Calculated properties

We ran HSE06 + SOC on Hg0.3125Cd0.3125Mg0.375Se/GaSb on GaSb(110) and found that its hole barrier from the first layer into the second is -1.378 eV, its computed first layer's gap is 1.426 eV and its computed second layer's gap is 0.593 eV.
When Sr0.5Pb0.5TiO3/CaZr0.5Ti0.5O3 on K0.5Na0.5TaO3(001) is calculated with a dielectric-dependent hybrid + SOC, the hole barrier from the first layer into the second is 1.265 eV, the computed first layer's gap is 2.579 eV and the computed second layer's gap is 4.818 eV.
When the β-Ga1.75In0.25O3/β-Al0.25In0.25Ga1.5O3 interface, strained to β-Ga2O3 (−201) is calculated with a dielectric-dependent hybrid + SOC (remark: this method failed a lab check: barrier for holes), the hole barrier from the first layer into the second is 0.025 eV.
We ran HSE06 + SOC on the In0.25Al0.6875Ga0.0625As/ZnTe0.25Se0.75 interface, strained to ZnTe0.25Se0.75 (110) and found that its hole barrier from the first layer into the second is 0.296 eV, its computed first layer's gap is 1.91 eV and its computed second layer's gap is 1.94 eV.
When the Zn0.625Mg0.375O/Zn0.8125Cd0.1875O interface, strained to ZnO (0001) is calculated with HSE06 + SOC (remark: this method failed a lab check: barrier for holes), the hole barrier from the first layer into the second is -0.432 eV.
When the PbHfO3/YScO3 interface, strained to PrScO3 (001) is calculated with a dielectric-dependent hybrid + SOC, the hole barrier from the first layer into the second is 0.784 eV, the computed first layer's gap is 3.424 eV and the computed second layer's gap is 6.354 eV.
When AlAs0.25P0.5Sb0.25/Al0.125Ga0.875P0.625Sb0.375 on InP(001) is calculated with HSE06 + SOC, the hole barrier from the first layer into the second is -0.487 eV, the computed first layer's gap is 1.319 eV and the computed second layer's gap is 0.989 eV.
When BaZr0.75Hf0.25O3/Ba0.5Pb0.5ZrO3 on Ba0.5Pb0.5SnO3(001) is calculated with a dielectric-dependent hybrid + SOC, the hole barrier from the first layer into the second is -0.943 eV, the computed first layer's gap is 5.380 eV and the computed second layer's gap is 4.218 eV.